lautite (CuAsS), (201) face, Cu-terminated, with As beneath by r²SCAN → E_vac − E_F 4.61 eV
Sc4Sb3Se (Cmmm), (010) surface, ending in Sc2SbSe over Sc2Sb2 by r²SCAN → E_vac − E_F 3.40 eV
TaPo2Te3 (Cmcm), (010) surface by r2SCAN+rVV10 → E_vac − E_F 4.27 eV
TaNbMoP3 (Amm2), (010) face, thickness t = 9.8 Å by r²SCAN (remark: doubtful: the cells may differ in a second way, such as a distortion that only some of them made, so their differences needn't come from the stated change) → E_vac − E_F 4.27 eV
Sc3InS (Pnma), (001) surface, ending in Sc over S by r²SCAN → E_vac − E_F 3.27 eV
C11b NbSi2 (I4/mmm), (110) face by r²SCAN → E_vac − E_F 3.89 eV [measured: NbSi2 (P6222): work function 4.19 eV (298 K)]
ZrSnSSe3, free-standing 2D crystal by PBEsol (remark: doubtful) → E_vac − E_F 5.89 eV
shandite-type Co3InSnS2, (01-12) face, CoInSn-terminated, with S beneath by r²SCAN → E_vac − E_F 4.29 eV